First-principles data

Rh4FeSi2 (space group R-3m) by OFR2 -> net magnetic moment per formula unit 4.06 μB
Y5SiSe5 (space group C2/m) by r2SCAN+rVV10 -> net moment 0.00 μB per formula unit
Li2Si7As6 (space group C2/m) by r2SCAN+rVV10 -> net moment per formula unit 0.00 μB
VGaO4 (space group Cmcm) by r2SCAN+U -> net moment 0.00 μB/formula unit
AuAgO2 (space group I4_1/amd) by r2SCAN+rVV10 -> total spin moment 0.00 μB/formula unit
NbO2I (space group Ama2) by r2SCAN+rVV10 -> net moment per formula unit 0.00 μB
Li3Te2 (space group P-3m1) by r2SCAN meta-GGA -> magnetic moment per formula unit 0.00 μB
In4Zn2Ag6La (space group Ibam) by r2SCAN meta-GGA -> magnetic moment per formula unit 0.00 μB